Calculated properties

HSE gives La-site Er in Cu1 La3 Se7 Sn1 (P6<sub>3</sub>, hexagonal) (remark: 4f levels left out) a transition level above valence band (-2/-4) of 2.12 eV and a transition level below conduction band (-2/-4) of 0.06 eV.